compound	space group	method	result
Ba2CuHgO4 (Hg1201)	P4/mmm	r²SCAN	effective mass of electrons in the (001) plane 0.65 m₀
corundum-type Nb2Mg4O9	-	r²SCAN	effective mass of electrons in the (001) plane 2.0 m₀; electron effective mass along the c axis 1.3 m₀
UFeBr6	C2/m	r2SCAN+U+rVV10	me* along [101] 3.6 m₀
NaEuCl4	P2/c	r2SCAN+rVV10	electron effective mass along b 4.5 m₀; electron effective mass at 15° from the normal to the ab plane 6.8 m₀; electron effective mass along a direction 15° from [100] 20 m₀
ordered Cd0.75Zn0.25Cl2	R-3m	r2SCAN+rVV10	effective mass of electrons in the (001) plane 0.37 m₀; electron effective mass along the c axis 0.43 m₀
Ni3Li2AsO8	R-3	r2SCAN+U	effective mass of electrons in the (001) plane 5.6 m₀; electron effective mass along the c axis 4.2 m₀
Nd2La2O4Se3	Amm2	r²SCAN	me* along a 0.097 m₀; electron effective mass along b 1.6 m₀; electron effective mass along the c axis 2.8 m₀
Pu3ZnK2O12	P-1	r²SCAN	electron effective mass along an axis tilted 9 degrees from [01−1] 3.0 m₀; electron effective mass along an axis tilted 21 degrees from [1−10] 12 m₀
HfCuLiSe3	P21/m	r²SCAN	electron effective mass along b 0.29 m₀; me* along a 0.46 m₀; me* (⊥ ab) 8.6 m₀
LiTlO	Pmmn	r2SCAN+rVV10	electron effective mass along b 0.21 m₀; electron effective mass along the c axis 0.99 m₀; me* along a 1.2 m₀
Ba4TiP4	P42/nmc	r2SCAN+rVV10	effective mass of electrons in the (001) plane 0.76 m₀; electron effective mass along the c axis 0.60 m₀
SrPb2I6	C2/m	r2SCAN+rVV10	electron effective mass along b 0.27 m₀; electron effective mass at 28° from the normal to the ab plane 0.97 m₀; electron effective mass along an axis tilted 5 degrees from [10−1] 4.1 m₀
Sn2MgSe4	C2	r2SCAN+rVV10	effective mass mn* for electrons 4° away from the c axis 0.58 m₀; electron eff. mass (4° off the (100) normal) 1.2 m₀; electron effective mass along b 1.4 m₀
NaOsBr5	C2/c	r2SCAN+rVV10	effective mass mn* for electrons 3° away from the c axis 3.4 m₀; electron eff. mass (3° off the (100) normal) 17 m₀; electron effective mass along b 36 m₀
Ba2Te2O5	Pm	r²SCAN	electron effective mass along b 0.70 m₀; electron eff. mass (6° off the (100) normal) 2.5 m₀; effective mass mn* for electrons 6° away from the c axis 14 m₀
ScSeS	P-1	r²SCAN	electron effective mass at 2° from the b axis 0.19 m₀; effective mass mn* for electrons 27° away from the c axis 4.8 m₀; electron eff. mass (20° off the (100) normal) 7.6 m₀
C9H7Mo2N7O6	P-1	r2SCAN+rVV10	electron effective mass along b 1.2 m₀
La2SbS5Br	Pnma	r²SCAN	electron effective mass along b 0.092 m₀; me* along a 4.6 m₀; electron effective mass along the c axis 32 m₀
Ba2PF	P3m1	r2SCAN+rVV10	effective mass of electrons in the (001) plane 0.38 m₀; electron effective mass along the c axis 0.46 m₀
PbNa2At4	Cmmm	r2SCAN+rVV10	electron effective mass along the c axis 0.22 m₀; electron effective mass along b 0.47 m₀; me* along a 0.53 m₀
C19H13ClO	Pc	r2SCAN+rVV10	electron effective mass along the c axis 3.0 m₀
K2WCl6 (potassium hexachlorotungstate(IV))	C2/m	r2SCAN+U+rVV10	electron eff. mass (18° off the (100) normal) 3.5 m₀; electron effective mass along b 6.7 m₀; effective mass mn* for electrons 18° away from the c axis 7.6 m₀
IrHgF6	R-3	r²SCAN	electron effective mass along the c axis 17 m₀
C10H26IKN2O6	P-1	r2SCAN+rVV10	electron effective mass at 6° from the b axis 1.8 m₀; effective mass mn* for electrons 16° away from the c axis 6.8 m₀; electron eff. mass (16° off the (100) normal) 15 m₀
KPbYBr6	P-31c	r2SCAN+rVV10	effective mass of electrons in the (001) plane 7.2 m₀; electron effective mass along the c axis 6.8 m₀
ordered CaBr1.5Cl0.5	C2/m	r2SCAN+rVV10	electron effective mass along b 0.72 m₀; electron eff. mass (18° off the (100) normal) 0.81 m₀; effective mass mn* for electrons 18° away from the c axis 1.1 m₀
MoMg3N4	C2/m	r²SCAN	effective mass mn* for electrons 30° away from the c axis 1.6 m₀; electron effective mass along b 1.6 m₀; electron eff. mass (30° off the (100) normal) 2.4 m₀
Zn(HSeO3)2·4H2O	C2/c	r2SCAN+rVV10	electron eff. mass (6° off the (100) normal) 2.1 m₀; electron effective mass along b 5.3 m₀; effective mass mn* for electrons 6° away from the c axis 18 m₀
Na6Zn(SO4)4·2H2O	P-1	r²SCAN	electron effective mass along an axis tilted 19 degrees from [110] 0.51 m₀; electron effective mass along an axis tilted 13 degrees from [111] 0.54 m₀; electron effective mass along an axis tilted 27 degrees from [1−10] 0.55 m₀
Bi2SeO10Te2	C2/c	r²SCAN	electron effective mass along an axis tilted 14 degrees from [10−1] 0.98 m₀; electron effective mass along b 2.8 m₀; electron effective mass along an axis tilted 24 degrees from [101] 3.1 m₀
La4N2TeSe2	C2/m	r2SCAN+rVV10	electron effective mass along b 0.33 m₀; effective mass mn* for electrons 9° away from the c axis 0.93 m₀; electron eff. mass (9° off the (100) normal) 4.9 m₀
C11H10CdN2O5	P-1	r2SCAN+rVV10	electron effective mass at 15° from the b axis 5.6 m₀; electron effective mass along an axis tilted 14 degrees from [101] 12 m₀; electron effective mass along an axis tilted 16 degrees from [10−1] 21 m₀